PET-MAD-S 1.6 (machine-learned potential) predicts that Pb3TiF10 (Pmmm) has a volume of the unit cell (Z = 1) of 188.7 Å³.
r²SCAN predicts that NbNiPd (I4mm) has a volume of the unit cell (6 atoms) of 86.95 Å³ and a volume per atom of 14.49 Å³.
SevenNet-0 (machine-learned potential) predicts that tetragonal Tl2InGaSe4 (No. 121) has a volume of the unit cell of 461.7 Å³ and a number of formula units Z of 2.
r²SCAN gives rhombohedral hafnium indium carbide (No. 166) a volume of the unit cell (hexagonal axes) of 210.8 Å³ and a number of formula units Z of 3.
r²SCAN predicts that monoclinic InAl2B (No. 12) has a volume of the unit cell of 143.6 Å³, a number of formula units Z of 2 and a volume per atom of 17.96 Å³.
HISS predicts that triclinic MnWCr10 (No. 2) has a volume of the unit cell (12 atoms) of 137.2 Å³.
r2SCAN+rVV10 predicts that ScSiGe (Cmcm) has a volume of the unit cell (12 atoms) of 209.1 Å³.
r²SCAN predicts that monoclinic Y6ZnS5 (No. 12) has a volume of the unit cell (Z = 2) of 523.9 Å³.